Calculated properties

formula; symmetry; method; remark; Pugh's ratio B/G; vl [km/s]; shear wave velocity [km/s]; Debye sound velocity vD [km/s]; characteristic Debye temperature Θ [K]; theoretical minimum κL [W/(m·K)]
CaPtAl5; P4/mmm; DFT (r2SCAN); metallic, and in good metals electrons carry most of the heat; 1.39; 6.04; 3.66; 4.04; 457; 1.1
Mg3Ni4P4; Immm; DFT (r2SCAN); metallic, and in good metals electrons carry most of the heat; 2.01; 6.82; 3.73; 4.16; 525; 1.4
LaCoCuSi2; I-4m2; DFT (r2SCAN); metallic, and in good metals electrons carry most of the heat; 1.42; 5.94; 3.58; 3.95; 460; 1.1
Zn5Te4S; Imm2; r2SCAN+rVV10; -; 2.09; 4.08; 2.20; 2.46; 247; 0.54
Y2NiGa2; C2/m; DFT (r2SCAN); metallic, and in good metals electrons carry most of the heat; 2.14; 4.73; 2.54; 2.83; 309; 0.73
Sc8O3N5; R-3m; DFT (r2SCAN); metallic, and in good metals electrons carry most of the heat; 1.34; 9.61; 5.88; 6.49; 864; 2.4
Sr2RhAuAl4; Amm2; DFT (r2SCAN); metallic, and in good metals electrons carry most of the heat; 1.61; 4.46; 2.60; 2.88; 303; 0.67
Rb2NbCl6; I4/mmm; r2SCAN+rVV10; -; 2.28; 3.05; 1.60; 1.79; 177; 0.38
MgRuBi; P4/nmm; DFT (r2SCAN); metallic, and in good metals electrons carry most of the heat; 2.13; 3.79; 2.04; 2.27; 246; 0.58
La3Rh2Pt7; R-3m; DFT (r2SCAN); metallic, and in good metals electrons carry most of the heat; 3.06; 4.10; 1.96; 2.20; 245; 0.63
Cu3Ga2Cr12Se24; I-4m2; DFT (r2SCAN); metallic, and in good metals electrons carry most of the heat; 2.39; 4.42; 2.29; 2.56; 277; 0.66
Ba4TeSe2S; Imma; r2SCAN+rVV10; -; 1.73; 3.78; 2.16; 2.40; 214; 0.41
YNi2Ga3; P6/mmm; DFT (r2SCAN); metallic, and in good metals electrons carry most of the heat; 1.68; 5.52; 3.18; 3.53; 423; 1.1
YPtSi; Pnma; DFT (r2SCAN); metallic, and in good metals electrons carry most of the heat; 2.05; 4.98; 2.71; 3.02; 339; 0.82
Ba2CuGe3; Fmmm; DFT (r2SCAN); metallic, and in good metals electrons carry most of the heat; 1.33; 4.25; 2.60; 2.87; 286; 0.59
V2Si4O11; P-1; r2SCAN+U; -; 1.74; 7.05; 4.02; 4.47; 589; 1.6
Nb5Cu4Ge4; I4/m; DFT (r2SCAN); metallic, and in good metals electrons carry most of the heat; 2.03; 5.91; 3.22; 3.60; 434; 1.1
PtCuZn3Sn2; P6_3/mmc; DFT (r2SCAN); metallic, and in good metals electrons carry most of the heat; 2.68; 4.03; 2.01; 2.26; 259; 0.66
Sc3Rh4Si4; Immm; DFT (r2SCAN); metallic, and in good metals electrons carry most of the heat; 2.15; 6.58; 3.52; 3.93; 469; 1.2
TbPdAl; Pnma; DFT (r2SCAN); metallic, and in good metals electrons carry most of the heat; 3.02; 4.28; 2.05; 2.31; 254; 0.64
Ti6PtGa5; Immm; DFT (r2SCAN); metallic, and in good metals electrons carry most of the heat; 1.90; 5.53; 3.08; 3.43; 409; 1.0
CrTiO4; C2/m; r2SCAN+U; -; 2.69; 8.55; 4.26; 4.78; 631; 1.9
Ru4AuAl5; P4/mmm; DFT (r2SCAN); metallic, and in good metals electrons carry most of the heat; 1.94; 6.17; 3.41; 3.80; 472; 1.3
Tl3ZrF7; R3m; DFT (r2SCAN); -; 3.28; 2.58; 1.20; 1.35; 151; 0.39